Computed values

formula	space group	case	theory	result	experimental value
gamma-TiAl	P4/mmm	+1.5% biaxial strain in the (001) plane	PBEsol	intrinsic resistivity at 300 K 19.8 μΩ·cm	unstrained TiAl (phase not stated): resistivity 48.5 μΩ cm (fused sample)
AlB2-type yttrium diboride	-	-	LDA (VWN)	DOS near EF (about ±0.2 eV) 0.327 states/eV per atom; Fermi velocity averaged over the Fermi surface 6.044 10⁵ m/s	-